Calculated properties

Compound & Space group & Theory & Result \\
\hline
tetragonal ordered Zr$_{1.5}$Ti$_{0.5}$Zn & P4/mmm, tetragonal & r²SCAN & quadrupole coupling size (Zn) 3.83 MHz; highest NQR line (Zn) 1.15 MHz \\
orthorhombic Mn$_{2}$Pd$_{5}$In & Pbam, orthorhombic & r²SCAN & quadrupole coupling size (In) 87.5 MHz; highest NQR line (In) 13.4 MHz \\
Sr2ZnAl & Amm2 & r²SCAN & quadrupole coupling size (Al) 6.68 MHz; highest NQR line (Al) 1.83 MHz \\
tetragonal Sr$_{2}$MgAg$_{3}$In$_{4}$ & P-4m2, tetragonal & r²SCAN & quadrupole coupling size (Mg) 3.06 MHz; highest NQR line (Mg) 0.919 MHz \\
Rb4Ru2OCl10 & I4/mmm & r²SCAN+rVV10 & quadrupole coupling size (O) 0.751 MHz; highest NQR line (O) 0.225 MHz \\
cubic Ba$_{4}$Zn$_{6}$F$_{19}$ & I23, cubic & r²SCAN & quadrupole coupling size (Zn) 5.62 MHz; highest NQR line (Zn) 1.62 MHz \\
rhombohedral La$_{8}$Ge$_{3}$SbTe$_{4}$ & R-3m, rhombohedral & r²SCAN+rVV10 & quadrupole coupling size (Sb) 30.7 MHz; highest NQR line (Sb) 9.22 MHz \\
tetragonal Sr$_{2}$Pt$_{3}$Zn$_{4}$Ga & P-4m2, tetragonal & r²SCAN & quadrupole coupling size (Ga) 8.31 MHz; highest NQR line (Ga) 4.16 MHz \\